DFT results

| Compound | Space group | lab value | Theory | Result |
|---|---|---|---|---|
| cubic AlGa7As8 | F-43m, #216 | - | r2SCAN meta-GGA | electron-phonon contribution to the band gap temperature coefficient at 300 K (fixed lattice) -0.27 meV/K; electron-phonon zero-point renormalization of the band gap (fixed lattice) -38 meV; electron-phonon renormalization of the band gap at 300 K (fixed lattice) -96 meV |
| tetragonal ZnMgTe2 | I-42d, #122 | - | r2SCAN meta-GGA | electron-phonon contribution to the band gap temperature coefficient at 300 K (fixed lattice) -0.55 meV/K; electron-phonon zero-point renormalization of the band gap (fixed lattice) -66 meV; electron-phonon renormalization of the band gap at 300 K (fixed lattice) -195 meV |
| ilmenite-type SnZnO3 | R-3, #148 | - | r2SCAN meta-GGA | electron-phonon contribution to the band gap temperature coefficient at 300 K (fixed lattice) -0.57 meV/K; electron-phonon zero-point renormalization of the band gap (fixed lattice) -383 meV; electron-phonon renormalization of the band gap at 300 K (fixed lattice) -474 meV |
| rhombohedral MoLa6O12 | R-3, #148 | - | r2SCAN meta-GGA | electron-phonon contribution to the band gap temperature coefficient at 300 K (fixed lattice) -0.94 meV/K; electron-phonon zero-point renormalization of the band gap (fixed lattice) -888 meV; electron-phonon renormalization of the band gap at 300 K (fixed lattice) -1073 meV |
| ZnAs2 | P21/c | - | r2SCAN meta-GGA | implicit (volume expansion) part of the temperature derivative of the energy gap at 300 K -0.04 meV/K; band gap shift due to zero-point lattice expansion -6 meV; band gap shift at 300 K due to zero-point and thermal lattice expansion -14 meV |
| monoclinic Ga2Se3 | - | - | r2SCAN meta-GGA | implicit (volume expansion) part of the temperature derivative of the energy gap at 300 K -0.08 meV/K; band gap shift due to zero-point lattice expansion -7 meV; band gap shift at 300 K due to zero-point and thermal lattice expansion -25 meV |
| monoclinic Cd2Ge2AsP3 | C2, #5 | - | r2SCAN meta-GGA | implicit (volume expansion) part of the temperature derivative of the energy gap at 300 K -0.09 meV/K; band gap shift due to zero-point lattice expansion -29 meV; band gap shift at 300 K due to zero-point and thermal lattice expansion -41 meV |
| CuAu-ordered InCuS2 | - | InCuS2 (I-42d): electronic permittivity 6.3 (298 K, from refractive index squared) | r2SCAN meta-GGA | temperature coefficient of the band gap at 300 K -0.10 meV/K; zero-point motion correction to the bandgap -54 meV; band gap renormalization at 300 K -62 meV; thermal shift of the energy gap on going from 0 to 300 K -8 meV; Tr(ε_∞)/3 9.10 |